Computed values

crystal	symmetry	functional	result
K$_{2}$Ag$_{2}$TiS$_{4}$	C222	HSE12s+SOC	cell volume V 470.3 Å³; number of formula units Z 2
ZrRhGa	P-6m2	PBEsol	conventional cell volume (Z = 1) 49.32 Å³
CsRbPdSi$_{2}$	P3m1	HSE06	volume of the conventional unit cell 219.1 Å³; number of formula units Z 1
RbCdYBr3Cl3	P1	r2SCAN-L	volume of the conventional unit cell (9 atoms) 306.6 Å³; volume per atom 34.07 Å³
B2 KI	-	PBE	unit cell volume 81.03 Å³; number of formula units Z 1
BaSn$_{4}$O$_{2}$(BO$_{3}$)$_{2}$	P-1	r2SCAN	cell volume V (Z = 4) 1151 Å³
MgPd5Se	P4/mmm	r2SCAN	cell volume V (Z = 1) 111.8 Å³
Ti$_{2}$FePtNi$_{4}$Pd$_{4}$	P1	PET-OMat-S (machine-learned potential)	cell volume V 162.8 Å³; number of formula units Z 1
HfSnO$_{3}$	P2$_{1}$/c	HSE06	unit cell volume (Z = 4) 316.4 Å³; volume per atom 15.82 Å³
Fe3Pt2Pd5	P4/mmm	PET-OMat-S (machine-learned potential)	unit cell volume 142.4 Å³; number of atoms in the cell 10
ScIn$_{2}$W$_{4}$N$_{6}$	R-3m	r2SCAN+rVV10	volume of the unit cell (hexagonal axes, Z = 3) 468.4 Å³; volume per atom 12.01 Å³
MgBe7S5Se3	P3m1	HSE06	unit cell volume (Z = 1) 260.4 Å³
CdZn	R-3m	PBEsol	unit cell volume (hexagonal axes) 107.5 Å³; number of formula units Z 3
SrIrGe$_{3}$	I4mm	r2SCAN	volume of the unit cell 202.6 Å³; number of atoms in the cell 10; volume per atom 20.26 Å³
Rb$_{8}$Ta$_{6}$O$_{19}$	R-3	r2SCAN	cell volume V (hexagonal axes) 2127 Å³; number of atoms in the cell 99
Mg$_{2}$Zn$_{2}$S$_{3}$Se	R3m	PBEsol	unit cell volume (hexagonal axes) 519.3 Å³; number of formula units Z 3
chalcopyrite CdSiAs$_{2}$	-	r2SCAN+rVV10	unit cell volume 378.7 Å³; number of formula units Z 4
Zr$_{6}$RuSb$_{2}$	I4/mmm	r2SCAN	volume of the conventional unit cell 410.2 Å³; number of atoms in the cell 18
Ba2SbTaO6	Fm-3m	LDA	unit cell volume (Z = 4) 593.7 Å³; volume per atom 14.84 Å³
NbWV2Si4	Pmm2	PBEsol	cell volume (Z = 1) 112.3 Å³
hexagonal Gd$_{2}$O$_{3}$	P-3m1	PBEsol	volume of the unit cell 69.37 Å³; number of atoms in the cell 5; volume per atom 13.87 Å³
LaMg$_{3}$Sb$_{3}$	R-3	r2SCAN+rVV10	unit-cell volume (hexagonal axes) 1294 Å³; number of formula units Z 6; volume per atom 30.81 Å³
Al$_{2}$NP	R3m	rVV10	unit-cell volume (hexagonal axes, 12 atoms) 185.5 Å³
Zn$_{2}$SnSeS$_{3}$	Cm	PBEsol	unit-cell volume 316.5 Å³; number of atoms in the cell 14
Zr4PtGa3	Pmm2	r2SCAN	unit cell volume (8 atoms) 154.6 Å³
Sc$_{6}$As$_{2}$S	C2/m	PBEsol	cell volume 353.8 Å³; number of formula units Z 2
Pb2MoO5	C2/m	r2SCAN+rVV10	volume of the conventional unit cell (Z = 4) 541.1 Å³
CaIn$_{4}$Zn$_{2}$	I4/mmm	HISS	volume of the unit cell (14 atoms) 331.1 Å³
rhombohedral BaTiO$_{3}$	-	HSE06	unit cell volume (hexagonal axes, 15 atoms) 194.0 Å³
B1 YTe	-	r2SCAN	conventional cell volume 234.4 Å³; number of formula units Z 4; volume per atom 29.30 Å³
B2 TiCo	-	PBE0	cell volume V (2 atoms) 27.48 Å³
chalcopyrite CuInTe$_{2}$	-	LDA	unit cell volume 469.0 Å³; number of atoms in the cell 16; volume per atom 29.31 Å³